Computed values

| Formula | Space group | System | Method | Remark | Formation energy with the Fermi level at midgap [eV] |
|---|---|---|---|---|---|
| tetragonal Sr₂ZnMoO₆ | - | terbium substituting for strontium (Tb_{Sr}), in the growth regime where the defect forms most readily | r2SCAN with HSE06 band edges | further charges may be stable | -0.15 |
| rock-salt magnesium selenide | Fm3̄m | bromine substituting for selenium (Br_{Se}), in the growth regime where the defect forms most readily | r2SCAN with HSE06 band edges | further charges may be stable | -0.52 |
| Zn2SnO4 | Cmmm | interstitial H, in the growth that favours it most | r2SCAN with HSE06 band edges | - | -0.95 |
| BaCa₂MgSi₂O₈ | P3̄ | nitrogen substituting for oxygen (N_{O}), 6g position, fractional coordinates 0.12, 0.35, 0.68, growth environment where the defect forms most readily | r2SCAN with HSE06 band edges | - | 1.42 |
| K₃Na₂SnP₃ | Cmce | vacancy on the tin sublattice (V_{Sn}), in the growth regime where the defect forms most readily | r2SCAN+rVV10 with HSE06 band edges | further charges may be stable | 1.27 |
| Ca₃Cu₂Zn₂As₄ | P3̄m1 | vacancy on the copper sublattice (V_{Cu}), in the growth regime where the defect forms most readily | r2SCAN with HSE06 band edges | Its formation energy is below zero at every Fermi level, so either the crystal takes up this defect in bulk, or a competing phase that would limit it isn't listed | -0.44 |
| CuScSb₂S₅ | Cmc2₁ | antisite antimony on the scandium sublattice (Sb_{Sc}), in the growth regime where the defect forms most readily | r2SCAN+rVV10 with HSE06 band edges | further charges may be stable | 0.54 |
| Bi2(SeO3)2(SeO4) | C2/c | N on O's site, site 8f at 0.21 0.4 0.02, in equilibrium with the phases into which the crystal would decompose | r2SCAN with HSE06 band edges | - | 4.00 |
| calcium dialuminate | C2/c | vacancy on the aluminum sublattice (V_{Al}), at (0.12, 0.44, 0.74), Wyckoff 8f, defect E_form minimized over allowed chemical potentials | r2SCAN with HSE06 band edges | - | 3.61 |
| 21R-silicon carbide | - | titanium substituting for silicon (Ti_{Si}), 3a site (0, 0, 0.62), most favorable growth conditions for the defect | r2SCAN with HSE06 band edges | - | 2.23 |
| LaZn₃As₃ | Pnma | antisite zinc on the lanthanum sublattice (Zn_{La}), in the growth regime where the defect forms most readily | r2SCAN with HSE06 band edges | - | 0.66 |
| boron subarsenide | R3̄m | vacancy on the arsenic sublattice (V_{As}), in the growth regime where the defect forms most readily | r2SCAN with HSE06 band edges | - | 4.50 |
| Rb2SrThS4 | P2/m | Ho on Th's site, in the growth that favours it most | r2SCAN+rVV10 with HSE06 band edges | - | 0.25 |
| orthorhombic perovskite scandium aluminate | - | antisite aluminum on the scandium sublattice (Al_{Sc}), in the growth regime where the defect forms most readily | r2SCAN with HSE06 band edges | further charges may be stable | 1.12 |
| Ba2AlNbO6 | Fm-3m | interstitial O, in the growth that favours it most | r2SCAN with HSE06 band edges | - | 3.38 |
| rutile magnesium fluoride | P4₂/mnm | oxygen substituting for fluorine (O_{F}), in the growth regime where the defect forms most readily | r2SCAN with HSE06 band edges | - | 1.57 |
| RuMo2Se4 | P-1 | Cl on Se's site, site 2i at 0.28 0.79 0.78, in the growth that favours it most | r2SCAN with HSE06 band edges | - | 0.50 |
| SrLaInO₄ | Pca2₁ | interstitial hydrogen (Hᵢ), in the growth regime where the defect forms most readily | r2SCAN with HSE06 band edges | - | 0.70 |
| Zn3SeS2 | Cc | Se vacancy, in the growth that favours it most | r2SCAN with HSE06 band edges | further charges may be stable | 2.16 |
| HgIn₄As₄Se | R3m | magnesium substituting for indium (Mg_{In}), 3a site (0, 0, 0.6), most favorable growth conditions for the defect | r2SCAN+rVV10 with HSE06 band edges | - | 1.42 |
| IrTe6Br3 | R-3c | O on Br's site, in equilibrium with the phases into which the crystal would decompose | r2SCAN+rVV10 with HSE06 band edges | further charges may be stable | 1.18 |
| MgCd₂S₃ | Imm2 | aluminum substituting for magnesium (Al_{Mg}), in the growth regime where the defect forms most readily | r2SCAN with HSE06 band edges | - | -0.71 |
| SbSe2 | C2/m | O on Se's site, site 4i at 0.35 0 0.4, in the growth that favours it most | r2SCAN+rVV10 with HSE06 band edges | - | 0.73 |
| LaTmO₃ | Pnma | chlorine substituting for oxygen (Cl_{O}), Wyckoff 4c, x = 0.45, y = 0.25, z = 0.62, in the chemical potential limit that most favors the defect | r2SCAN with HSE06 band edges | further charges may be stable | 1.03 |
| MgPt₃O₆ | Cmmm | fluorine substituting for oxygen (F_{O}), 4j, frac. coords. 0 0.15 0.5, atomic μ fixed by the host's decomposition phases | r2SCAN with HSE06 band edges | further charges may be stable | 2.20 |
| BaRh₂Si₉ | C2/c | aluminum substituting for silicon (Al_{Si}), at (0.13, 0.46, 0.39), Wyckoff 8f, defect E_form minimized over allowed chemical potentials | r2SCAN with HSE06 band edges | - | 0.73 |
| YZnPO | R3̄m | carbon substituting for phosphorus (C_{P}), in the growth regime where the defect forms most readily | r2SCAN with HSE06 band edges | - | 1.42 |
| Ag₂Ga₂TeSe₃ | C2 | antisite gallium on the silver sublattice (Ga_{Ag}), in the growth regime where the defect forms most readily | r2SCAN+rVV10 with HSE06 band edges | further charges may be stable | 1.13 |
| TaTe₄I | P1̄ | interstitial hydrogen (Hᵢ), in the growth regime where the defect forms most readily | r2SCAN+rVV10 with HSE06 band edges | further charges may be stable | 1.13 |
| magnesium selenate | Pnma | interstitial magnesium (Mgᵢ), Δμ from equilibrium with the host's decomposition products | r2SCAN with HSE06 band edges | further charges may be stable | 1.77 |
| stannite copper zinc germanium sulfide | - | vacancy on the sulfur sublattice (V_{S}), in the growth regime where the defect forms most readily | r2SCAN with HSE06 band edges | - | 1.75 |
| Ba2InGaO5 | Imma | Ba vacancy, in the growth that favours it most | r2SCAN with HSE06 band edges | further charges may be stable | 1.74 |